| crystal | symmetry | case | method | remark | result |
|---|---|---|---|---|---|
| C6H12MnN8O2 | C2/c, no. 15 | - | r2SCAN+rVV10 | - | principal component of the electric field gradient at the manganese site -2.22 ×10²¹ V/m²; η of the EFG at Mn 0.36; unsigned quadrupole coupling constant (QCC) of Mn 17.7 MHz; maximum manganese nuclear quadrupole resonance (NQR) frequency 5.18 MHz; principal component of the electric field gradient at the oxygen site -13.2 ×10²¹ V/m²; η of the EFG at O 0.72 |
| BaMg2As2 | I4/mmm | - | PET-OMAD-S (machine-learned potential) | without LO-TO splitting | ω_max(Γ) 298 cm-1 |
| V5Pd | C2/m | -0.75% biaxial strain in the (001) plane | PET-OMAD-S (machine-learned potential) | - | volume per atom 13.1 Å^3/atom |
| rubidium copper indium bromide RbCuIn2Br8 | R-3, no. 148 | - | r2SCAN+rVV10 shifted to the HSE06 gap | - | n⊥c (λ = 589 nm) 2.04; RI at 589 nm (along c) 1.97 |
| largely disordered Be3W/a-ZrO2 stack | - | - | r2SCAN with HSE06 band edges | a learned potential made the glass; doubtful | barrier height ΦBp 3.888 eV |
| Sc4GaC2Bi | P-6m2 | - | r2SCAN | - | 450 nm reflectance 41 %; 550 nm reflectance 49 %; 633 nm reflectance 51 %; 650 nm reflectance 52 % |
| LaYPd4Ge2 | P-6m2 | - | r2SCAN | - | formation energy -0.83 eV atom⁻¹ |
| Ta-Ga compound Ta3Ga | Cmcm, no. 63 | - | r2SCAN | - | free-carrier plasma frequency 2.76 eV; root-mean-square Fermi velocity 3.62 ×10⁵ m/s; figure of merit ρ0λ 24.7 ×10⁻¹⁶ Ω m²; minimum plasma energy ħω_p 2.52 eV; maximum Drude plasma frequency 2.92 eV; ρλ along the most favorable axis 21.9 ×10⁻¹⁶ Ω m² |
| Mn-Ag-Au-Ga compound MnAgAuGa | P-4m2, no. 115 | - | r2SCAN | - | normalized volume derivative of the magnetic moment, (V/M)(dM/dV) 0.34; bulk modulus B 109 GPa |
| potassium palladium phosphide K2PdP2 | Cmcm, no. 63 | - | HSE06 + spin-orbit coupling | - | Seebeck coefficient S (undoped, DOS scattering, 900 K) 522 μV/K |
| rhombohedral barium titanium oxide | R3m, no. 160 | inner-shell 3d electrons of Ba atoms, reference: barium, in space group 229 | r2SCAN | - | binding energy relative to the valence band maximum 777.21 eV; binding energy shift ΔEB -3.29 eV; initial-state contribution to the binding energy shift -5.05 eV; final-state contribution to the core-level shift 1.76 eV |
| Ir-Sn compound IrSn2 | Fm-3m, no. 225 | rhodium substitutional on iridium, site fraction 1/8 | r2SCAN | - | unit-cell parameter a 6.360 Å; average distance from the dopant site to its 8 nearest neighbors 2.749 Å; relative change in volume per atom -0.090 % |